First-principles data

Calculations on La2Ni4Cu5 (Fmmm, orthorhombic) with r2SCAN yield an energy above the convex hull of 78 meV/atom, a cohesive energy of 4.31 eV/atom, a N(E_F) of 0.42 per eV per atom, a Sommerfeld parameter γ from the bare DOS at E_F of 10.9 mJ/(mol K²) and a crystal density of 8.02 g/cm3.